Simulation summary

the Cu₃Mo₂O₉ (010) surface (space group P1̄, No. 2) (outermost layer O, subsurface O and Mo, from the bulk band edges) was studied in HSE, where its surface electron affinity equals 5.6 eV.
The (001) surface of CsVO2(SeO3) (space group P21) (ending in O over Se and O, from the bulk band edges) was studied in r²SCAN, where its surface electron affinity equals 4.1 eV.
Within r²SCAN, the LaMnSbO (101) surface (space group P4/nmm, No. 129) (outermost layer Sb, subsurface MnO, from the bulk band edges) is found to have a surface electron affinity of 3.9 eV.
the Cd₂HgZn₂Se₅ (112̄0) surface (space group R3m, No. 160) (thickness t = 6.3 Å) was studied in DFT-LDA, where its surface electron affinity equals 4.4 eV.
the BaGeOsO₆ (112̄0) surface (space group P312, No. 149) (thickness t = 7.7 Å) was studied in vdW-DF3-opt1, where its surface electron affinity equals 4.9 eV.
the CdZnTeSe (011̄8) surface (space group R3m, No. 160) (outermost layer a half-occupied layer of CdSe, subsurface ZnTe, from the bulk band edges) was studied in r2SCAN+rVV10, where its surface electron affinity equals 4.4 eV.
The (100) surface of BaSnO2 (space group P21/c) (ending in Sn over O, from the bulk band edges) was studied in HSE, where its surface electron affinity equals 2.3 eV.
The (001) surface of Zn2GeSiAs4 (space group I-4) (ending in half a plane of As over ZnGe, from the bulk band edges) was studied in HSE, where its surface electron affinity equals 4.0 eV.
the Sr₂MnSi₂O₇ (110) surface (space group P4̄2₁m, No. 113) (outermost layer a half-occupied layer of Mn, subsurface 2 O, from the bulk band edges) was studied in HSE, where its surface electron affinity equals 0.9 eV.
Within HSE, the (11-20) surface of SrCaSi4 (space group P-3m1) (3.9 Å film) (remark: doubtful: this k-mesh is coarse for a metal) is found to have a surface electron affinity of 3.6 eV.
Within HSE, the (110) surface of Ho2O3 (space group Ia-3) (ending in HoO2 over O, 2 Ho, O, HoO2 and Ho4O6, from the bulk band edges) (remark: 4f levels left out) is found to have a surface electron affinity of 0.5 eV.
the AgZn₂GaS₄ (100) surface (space group I4̄2m, No. 121) (thickness t = 5.5 Å) was studied in GGA-PBEsol, where its surface electron affinity equals 4.3 eV.
Within r²SCAN, a (010)-cut slab of Rb₂AgNbS₄ (ca. 14 Å thick, outermost sulfur exchanged for oxygen) is found to have an electron affinity of 2.1 eV.
the LuBi₃O₆ (213̄4) surface (space group R3̄, No. 148) (outermost layer O, subsurface O and Bi₂O, from the bulk band edges) was studied in HSE, where its surface electron affinity equals 1.7 eV.
the Ti₃Pt₂NiGe₃ (112̄0) surface (space group P3m1, No. 156) (thickness t = 4.1 Å) was studied in HSE, where its surface electron affinity equals 3.8 eV.
the HgCd₃Te₄ (100) surface (space group P4̄m2, No. 115) (outermost layer HgCdTe₂, subsurface Cd₂Te₂, from the bulk band edges) was studied in r2SCAN+rVV10, where its surface electron affinity equals 4.7 eV.